DFT results

Compound	Space group	System	Functional	Result
tetragonal CaYPt2	P4/mmm, tetragonal	-1.5% [001] uniaxial strain	GGA-PBEsol	lowest q = 0 optical phonon frequency ν_opt (minus sign if imaginary) 75.24 1/cm
tetragonal Mo4N3	I4/mmm, tetragonal	-	PET-OMat-S (machine-learned potential)	lowest q = 0 optical phonon frequency ν_opt (minus sign if imaginary) -220.1 1/cm
rhombohedral CaHgI2	R-3m, rhombohedral	biaxially strained by +3% in the (11-20) plane	GGA-PBEsol	lowest q = 0 optical phonon frequency ν_opt (minus sign if imaginary) 12.86 1/cm; average ε_∞ 3.931; directionally averaged long-wavelength refractive index 1.983
monoclinic Sc3AsS2Se4	Cm, monoclinic	+1.5% [010] uniaxial strain	r2SCAN+D3(BJ)	lowest q = 0 optical phonon frequency ν_opt (minus sign if imaginary) 62.55 1/cm
trigonal Zr2SnS2Se4	P3m1, trigonal	at the lattice parameters of Zr2TiS2Se4	rVV10	lowest q = 0 optical phonon frequency ν_opt (minus sign if imaginary) 25.11 1/cm
tetragonal SrRhSi	P4/nmm, tetragonal	at the lattice parameters of SrCoSi	PET-OMat-S (machine-learned potential)	lowest q = 0 optical phonon frequency ν_opt (minus sign if imaginary) 87.05 1/cm
tetragonal Zr5TiSn2	I4/mmm, tetragonal	strained +1.5% in shear between [001] and [110]	r²SCAN	lowest q = 0 optical phonon frequency ν_opt (minus sign if imaginary) 43.09 1/cm
monoclinic Hf2Se3Te	Cm, monoclinic	-	r2SCAN+D3(BJ)	lowest q = 0 optical phonon frequency ν_opt (minus sign if imaginary) 56.21 1/cm
monoclinic Bi2Se5	C2/m, monoclinic	-	rVV10	lowest q = 0 optical phonon frequency ν_opt (minus sign if imaginary) -62.02 1/cm
triclinic Sc4La3GaO12	P-1, triclinic	-	GGA-PBEsol	lowest q = 0 optical phonon frequency ν_opt (minus sign if imaginary) -82.61 1/cm; average ε_∞ 4.726; directionally averaged long-wavelength refractive index 2.174
monoclinic GaAl2BSb4	Pm, monoclinic	-	PET-OMAD-S (machine-learned potential)	lowest q = 0 optical phonon frequency ν_opt (minus sign if imaginary) 51.74 1/cm
SrCu3O4	Cmmm	-	MACE-MPA-0 (machine-learned potential)	lowest q = 0 optical phonon frequency ν_opt (minus sign if imaginary) 92.81 1/cm
cubic ScZrRh2	Fm-3m, cubic	-	LDA	lowest q = 0 optical phonon frequency ν_opt (minus sign if imaginary) 128.0 1/cm
ZrScRh10	C2/m	-0.75% uniaxial strain along [100]	PET-OMAD-S (machine-learned potential)	lowest q = 0 optical phonon frequency ν_opt (minus sign if imaginary) 93.50 1/cm
double perovskite Ba2CdWO6	Fm-3m, cubic	-	LDA+U	lowest q = 0 optical phonon frequency ν_opt (minus sign if imaginary) -95.84 1/cm
tetragonal TaPd2Pt	P4/mmm, tetragonal	-	r²SCAN	lowest q = 0 optical phonon frequency ν_opt (minus sign if imaginary) 103.6 1/cm
orthorhombic Al4NP2Bi	Pmm2, orthorhombic	-	HSE	lowest q = 0 optical phonon frequency ν_opt (minus sign if imaginary) 40.17 1/cm
Cd4SSe2Te	P-4m2	-	GGA-PBEsol	lowest q = 0 optical phonon frequency ν_opt (minus sign if imaginary) 31.30 1/cm; directionally averaged lattice thermal conductivity κ_L at room temperature 4.126 W/mK; basal-plane (⊥ c) lattice thermal conductivity at room temperature 4.449 W/mK; lattice thermal conductivity κ_L along c at room temperature 3.478 W/mK; mean phonon thermal conductivity κ_ph at room temperature, excluding phonon-isotope scattering 4.182 W/mK
L12 AuPd3	-	-	PET-OMat-S (machine-learned potential)	lowest q = 0 optical phonon frequency ν_opt (minus sign if imaginary) 117.2 1/cm
tetragonal OBr2	I41/amd, tetragonal	-	r2SCAN+D3(BJ)	lowest q = 0 optical phonon frequency ν_opt (minus sign if imaginary) 38.83 1/cm
hexagonal InPd	P63/mmc, hexagonal	at the lattice parameters of InCu	HSE03	lowest q = 0 optical phonon frequency ν_opt (minus sign if imaginary) 83.47 1/cm
orthorhombic WSi2C3	Imm2, orthorhombic	+0.75% [001] uniaxial strain	r²SCAN	lowest q = 0 optical phonon frequency ν_opt (minus sign if imaginary) 181.5 1/cm
hexagonal Mg3CuAl3Si2	P-62m, hexagonal	-	PET-OMat-S (machine-learned potential)	lowest q = 0 optical phonon frequency ν_opt (minus sign if imaginary) 157.2 1/cm
rhombohedral ZrSn3S8	R-3m, rhombohedral	-	rVV10	lowest q = 0 optical phonon frequency ν_opt (minus sign if imaginary) -38.66 1/cm